spinel MgGa2O4 in Fd-3m was studied in SCAN, where its unit-cell volume equals 578.8 Å³ and its number of atoms in the cell equals 56. Within CHGNet 0.3.0 (machine-learned potential), TeO2 in Ima2 is found to have a unit cell volume (Z = 8) of 403.0 Å³. Mg2Y3Zn in P-3m1 was studied in DFT (r2SCAN), where its unit cell volume equals 155.0 Å³, its number of formula units Z equals 1 and its volume per atom equals 25.83 Å³. CuAu-ordered AlGaN2 was studied in DFT (PBE), where its volume of the conventional unit cell equals 44.87 Å³ and its number of atoms in the cell equals 4. Y4GaN5 in R-3m was studied in AM05, where its cell volume V (hexagonal axes) equals 398.7 Å³ and its number of formula units Z equals 3. Hg3Ga2S2Cl8 in P-3m1 was studied in DFT (PBE), where its unit-cell volume equals 507.2 Å³ and its number of formula units Z equals 1. BaSrHf2O6 in Cmmm was studied in SevenNet-l3i5 (machine-learned potential), where its unit cell volume equals 289.8 Å³ and its number of formula units Z equals 2. Within DFT (PBEsol), InAlN2 in C2 is found to have a cell volume (24 atoms) of 294.9 Å³. Within SevenNet-0 (machine-learned potential), LaAlGe in I41md is found to have a cell volume of 284.2 Å³ and a number of formula units Z of 4. Within vdW-DF, TaZr3CN3 in Pmm2 is found to have a unit-cell volume of 98.57 Å³ and a number of atoms in the cell of 8. Al5P2Sb3 in C2 was studied in DFT (r2SCAN), where its conventional cell volume equals 509.4 Å³ and its number of atoms in the cell equals 20. BiGaO3 in P1 was studied in DFT (r2SCAN), where its unit cell volume equals 195.6 Å³ and its number of formula units Z equals 3. Within SevenNet-l3i5 (machine-learned potential), Ni2PtAgCu4 in Pmm2 is found to have a unit cell volume (8 atoms) of 102.5 Å³ and a volume per atom of 12.81 Å³. Within DFT (r2SCAN), Ra4Bi2RhIrO10 in C2 is found to have a unit cell volume of 1241 Å³, a number of formula units Z of 4 and a volume per atom of 17.23 Å³. Within DFT (PBEsol), Al4SeS3 in Pm is found to have a conventional cell volume of 187.6 Å³ and a number of atoms in the cell of 8. Within DFT (r2SCAN), In4HgS3 in P2/c is found to have a cell volume V (16 atoms) of 380.2 Å³ and a volume per atom of 23.76 Å³.